First-principles data

Crystal & Symmetry & Functional & Result \\
\hline
rock-salt YN & Fm-3m & DFT-PBE & unit-cell volume (8 atoms) 118.1 Å³; volume per atom 14.76 Å³ \\
Ge$_{2}$STe & Cm & DFT-PBE & unit-cell volume 198.4 Å³; number of atoms in the cell 8 \\
BaAu$_{2}$I$_{4}$ & I4$_{1}$/a & r²SCAN+rVV10 & unit cell volume (Z = 4) 1055 Å³; volume per atom 37.67 Å³ \\
V2CoNiSiGe & I212121 & DFT-PBE & volume of the unit cell 332.4 Å³; number of atoms in the cell 24 \\
WAlN$_{2}$ & P3m1 & PET-OMAD-S (machine-learned potential) & unit cell volume (4 atoms) 44.10 Å³ \\
Nd$_{4}$InTe$_{3}$ & I4/mmm & DFT-r2SCAN & unit cell volume 519.0 Å³; number of formula units Z 2 \\
Sr$_{2}$MnSF$_{4}$ & P6$_{3}$/mmc & r²SCAN+U & conventional cell volume (Z = 2) 282.4 Å³ \\
BaTi$_{2}$Nb$_{2}$O$_{6}$ & P4/mmm & DFT-HSE06 & unit cell volume (Z = 1) 136.2 Å³ \\